Calculated properties

CuAg14Au (No. 38) by DFT-r2SCAN → copper 3d density of states at the Fermi energy per eV per copper atom 0.074, silver 4d density of states at the Fermi energy per eV per silver atom 0.033, gold 5d density of states at the Fermi energy per eV per gold atom 0.062
Rb2AuI (No. 166) by r2SCAN+rVV10 → hole eff. mass (ab plane) 3.1 m0, hole eff. mass (c direction) 19 m0
Sr3Bi2 (No. 164), (11-20) face, thickness t = 11.2 Å by DFT-HSE06 → surface IP 3.5 eV
fluorite-type PtAl2 (Fm-3m), (110) surface, ending in PtAl2 over PtAl2 by DFT-r2SCAN → Δz of surface Pt (positive away from the slab center) -0.08 Å, Δz of surface Al (positive away from the slab center) -0.10 Å
Mg3InAl (No. 62) by DFT-r2SCAN → mean net atomic charge of Mg from Bader analysis 1.33 e, mean net atomic charge of In from Bader analysis -2.55 e, mean net atomic charge of Al from Bader analysis -1.44 e
CsRb2PuBr6 (No. 14) by r2SCAN+U → volume 42 A^3/atom
dimorphite (As4S3) (Pnma) by HISS → HISS-predicted energy gap 3.06 eV, computed excess of the smallest direct bandgap over the fundamental bandgap at the HISS level 0.00 eV
ordered CdS0.875Se0.125 (No. 160), point defect S_i⁰, calculated in a cell of 48 atoms by DFT-PBEsol → computed electronic gap between occupied and empty levels 0.028 eV
TiWO4 (No. 12) by PBEsol+DMFT → highest long-lived on-site d-electron moment in the paramagnetic (PM) phase 0.044 μ_B, largest instantaneous d-shell moment m_inst 1.204 μ_B, quasiparticle mass renormalization 1.032
BaAu6Ge4 (No. 1) by DFT-r2SCAN → Ge 4p electron count per atom (filled states) 2.9, germanium 4p band centre (filled states only, Fermi level at zero) -3.51 eV
film of P63/mmc CuAlO2 (10-10) on I41/a SrWO4 (001) by r2SCAN+rVV10 → ideal work of separation (W_sep) 0.556 J/m2, minimum interfacial distance 2.42 Å, potential step due to the interface dipole 0.442 eV
rhombohedral SbI3, (10-11) face, outermost layer I, subsurface I and Sb, from the bulk band edges by DFT-HSE06 → surface IP 6.4 eV
TaRh6Sn (No. 123) by DFT-r2SCAN → interband imaginary permittivity ε″ at 3 eV 24, interband imaginary permittivity ε″ at 5 eV 8.2
Mg6PdIn5 (Cmmm) by DFT-r2SCAN → minimum Mg–In interatomic distance 2.91 Å, minimum Mg–Pd interatomic distance 2.93 Å, d_NN(In–In) 3.10 Å
SrTiTeO6 (No. 163), for T = 300 K by DFT-r2SCAN → phonon frequency below which 50% of the heat is carried 63 cm⁻¹, phonon frequency below which 90% of the heat is carried 179 cm⁻¹
Hf3Sn (No. 194) by vdW-DF3-opt1 (remark: doubtful: it includes the strain energy of another functional's geometry) → formation energy per atom -0.3 eV atom⁻¹
CaCo4P2 (No. 136) by DFT-r2SCAN → normalized volume derivative of the magnetic moment, (V/M)(dM/dV) 4.17, bulk modulus −V(∂P/∂V) 121 GPa
Zr2TiNbO (No. 123) by DFT-r2SCAN → normalized volume derivative of the magnetic moment, (V/M)(dM/dV) 4.85, bulk modulus −V(∂P/∂V) 152 GPa
F-43m ZnTe(100) on I-42d CuInTe2(001), fit 2 by r2SCAN+rVV10 with dielectric-dependent hybrid r2SCAN band edges (remark: not checked against measurements) → band offset VBM(ZnTe) − VBM(CuInTe2) -0.66 eV, band offset CBM(ZnTe) − CBM(CuInTe2) 0.86 eV
ordered Ba0.5Ca0.5PdZn (No. 164) by DFT-r2SCAN → CIE L* 83, a* value -5, b* value 8, CIELAB chroma 10
Ba4GeAt4 (No. 12) by r2SCAN+rVV10 → computed electronic band gap 0.6 eV
Ba2HfSnO6 (Fm-3m) by DFT-r2SCAN → energy above the convex hull 0.0 meV per atom, cohesive energy (E_coh) 6.15 eV atom⁻¹, ρ_calc 7.75 g/cm^3, E_form (SOC) -3.074 eV atom⁻¹
Ti4SnS8 (R-3m) by DFT-r2SCAN → volume 21 A^3/atom
TiFe6Sn6 (No. 191) by DFT-r2SCAN → unsigned on-site spin magnetic moment (Fe, w/ SOC) 2.69 μ_B
V3Mo3Ru (No. 11) by DFT-r2SCAN → interband imaginary permittivity ε″ at 0.5 eV 94, interband imaginary permittivity ε″ at 0.75 eV 52, interband imaginary permittivity ε″ at 1 eV 48, interband imaginary permittivity ε″ at 1.25 eV 46, interband imaginary permittivity ε″ at 1.5 eV 41, interband imaginary permittivity ε″ at 2 eV 33
SrLa2InN (No. 123) by DFT-HSE06 → bulk modulus B_0 61 GPa
RbCuO (No. 139) by DFT-r2SCAN → second-order elastic constant C11 52.3 GPa, second-order elastic constant C12 23.5 GPa, second-order elastic constant C13 16.8 GPa, second-order elastic constant C33 58.9 GPa, second-order elastic constant C44 6.9 GPa, second-order elastic constant C66 19.0 GPa
YRhPdGe2 (No. 129) by DFT-HSE06 → computed electronic band gap 0.0 eV
G-phase Ti6Co16Si7, (111) face, outermost layer 3 Si, subsurface Co, 3 Co, 3 Ti, 3 Co and CoSi4 by DFT-r2SCAN → electron work function 4.9 eV
C8H5NO8U (No. 15) by DFT-HSE06 → computed direct band gap 4.24 eV, bandgap calculated with spin–orbit coupling (SOC) 4.04 eV, computed lowest direct energy gap with spin–orbit effects 4.04 eV
CoPd3Ni (No. 8), same cell size and shape as Pd3RhNi by DFT-PBEsol → density of electronic states g(E) within roughly 0.2 eV on either side of the Fermi level 1.261 states/eV per atom, spin polarisation near the Fermi level -77.40 %, largest on-site spin moment 2.048 μ_B
Ca4MgAl2Si3O14 (No. 1) by r2SCAN shifted to the HSE06 gap → static index of refraction (electronic only) 1.64, ion-clamped dielectric constant 2.70, n at 589 nm 1.66, optical birefringence (λ → ∞) 0.010, Δn(589 nm) 0.010, Abbe value 63 [measured: Ca4MgAl2Si3O14 (phase not stated): refractive index = 1.652 (at 589 nm, along c)]